{"formula": "calcium copper zinc germanide CaCuZnGe2", "sg": "No. 119", "xc": "r²SCAN", "Ge 4p orbital occupancy per atom": 3.7, "band center ε_4p − EF of occupied Ge states [eV]": -3.24}
{"formula": "La3Cu8Zn intermetallic", "sg": "No. 156", "xc": "r²SCAN", "La 5d orbital occupancy per atom": 2.8, "band center ε_5d − EF of occupied La states [eV]": -2.43, "La 4f orbital occupancy per atom": 0.2, "band center ε_4f − EF of occupied La states [eV]": -1.92, "Cu 3d orbital occupancy per atom": 9.7, "band center ε_3d − EF of occupied Cu states [eV]": -3.11}
{"formula": "MgRh8 intermetallic", "sg": "No. 139", "xc": "r²SCAN", "Rh 4d orbital occupancy per atom": 8.2, "band center ε_4d − EF of occupied Rh states [eV]": -2.89}
{"formula": "Ag2HgOCl2", "sg": "No. 36", "xc": "r²SCAN", "Cl 3p orbital occupancy per atom": 5.6, "DOS-weighted average of E − E_VBM over occupied Cl 3p states [eV]": -2.93}
{"formula": "lanthanum yttrium tin carbide La2YSnC", "sg": "No. 123", "xc": "r²SCAN", "La 5d orbital occupancy per atom": 2.1, "La 4f orbital occupancy per atom": 0.2, "band center ε_4f − EF of occupied La states [eV]": -1.65, "Y 4d orbital occupancy per atom": 1.8, "Sn 5s orbital occupancy per atom": 1.4, "band center ε_5s − EF of occupied Sn states [eV]": -7.24}
{"formula": "Ce2Ni3BeSi4", "sg": "P-4m2", "xc": "r²SCAN", "Ce 5d orbital occupancy per atom": 2.6, "band center ε_5d − EF of occupied Ce states [eV]": -2.97, "Ce 4f orbital occupancy per atom": 1.0, "band center ε_4f − EF of occupied Ce states [eV]": -0.83, "Ni 3d orbital occupancy per atom": 8.8, "band center ε_3d − EF of occupied Ni states [eV]": -2.48}
{"formula": "LaFe2SiB", "sg": "No. 107", "xc": "r²SCAN", "Si 3p orbital occupancy per atom": 2.9, "band center ε_3p − EF of occupied Si states [eV]": -3.02, "B 2p orbital occupancy per atom": 2.6, "band center ε_2p − EF of occupied B states [eV]": -3.10}
{"formula": "Lu3As2Se", "sg": "No. 164", "xc": "r²SCAN", "Lu 5d orbital occupancy per atom": 2.1, "Lu 4f orbital occupancy per atom": 14, "band center ε_4f − EF of occupied Lu states [eV]": -6.03, "As 4s orbital occupancy per atom": 1.4, "band center ε_4s − EF of occupied As states [eV]": -11.74, "As 4p orbital occupancy per atom": 3.9}
{"formula": "CHF2KO4S2", "sg": "No. 14", "xc": "r²SCAN+rVV10", "K 3p orbital occupancy per atom": 6.0, "DOS-weighted average of E − E_VBM over occupied K 3p states [eV]": -11.41, "H 1s orbital occupancy per atom": 0.6, "DOS-weighted average of E − E_VBM over occupied H 1s states [eV]": -6.28, "C 2p orbital occupancy per atom": 3.6, "DOS-weighted average of E − E_VBM over occupied C 2p states [eV]": -3.64}
{"formula": "CuMn3Cr2(PO4)6", "sg": "P1", "xc": "r²SCAN+U", "Cu 3d orbital occupancy per atom": 9.1, "DOS-weighted average of E − E_VBM over occupied Cu 3d states [eV]": -3.73, "Mn 3d orbital occupancy per atom": 4.8, "DOS-weighted average of E − E_VBM over occupied Mn 3d states [eV]": -4.28, "Cr 3d orbital occupancy per atom": 4.0, "DOS-weighted average of E − E_VBM over occupied Cr 3d states [eV]": -3.31}
{"formula": "CaPtNpO6", "sg": "P-31c", "xc": "r²SCAN", "O 2p orbital occupancy per atom": 4.7, "DOS-weighted average of E − E_VBM over occupied O 2p states [eV]": -3.04}
{"formula": "FeNi2 intermetallic", "sg": "No. 63", "xc": "r²SCAN", "Fe 3d orbital occupancy per atom": 6.7, "band center ε_3d − EF of occupied Fe states [eV]": -2.92, "Ni 3d orbital occupancy per atom": 8.8, "band center ε_3d − EF of occupied Ni states [eV]": -2.38}